* cubic NiTa3 (Pm-3n): PBEsol+DMFT Sommerfeld coefficient γ 8.060 mJ/(mol K²)
* cubic PdZr3 (Pm-3n): PBEsol+DMFT Sommerfeld coefficient γ 13.816 mJ/(mol K²)
* cubic Fe4RuNb (F-43m): PBEsol+DMFT Sommerfeld coefficient γ 120.72 mJ/(mol K²)
* Sr3WO6 (P21/c): r2SCAN, harmonic, at constant volume harmonic heat capacity CV at 298 K (r2SCAN) 203 J/(mol K)
* D019 Co3Mo (P6_3/mmc): PBEsol+DMFT Sommerfeld coefficient γ 18.976 mJ/(mol K²)
* tetragonal GaInZr4 (P4/mcc): r2SCAN energy above the convex hull 63 meV per atom, cohesive energy per atom 5.05 eV per atom, DOS at the Fermi level 0.92 per eV per atom, γ_bare 12.96 mJ/(mol K²), mass density 7.01 g/cm³
* tetragonal Al8Fe4Ca (I4/mmm): r2SCAN Cv (T = 50 K) 30 J/(mol K), Cv (T = 100 K) 133 J/(mol K), Cv (T = 200 K) 248 J/(mol K), Cv (T = 298 K) 286 J/(mol K), Cv (T = 600 K) 315 J/(mol K), Cv (T = 1000 K) 321 J/(mol K)
* orthorhombic NiVP (Pnma): r2SCAN vibrational entropy at 50 K 2.1 J/(mol K), vibrational entropy at 100 K 14.1 J/(mol K), vibrational entropy at 200 K 43.8 J/(mol K), vibrational entropy at 298 K 68.1 J/(mol K), vibrational entropy at 600 K 116.7 J/(mol K), vibrational entropy at 1000 K 153.9 J/(mol K)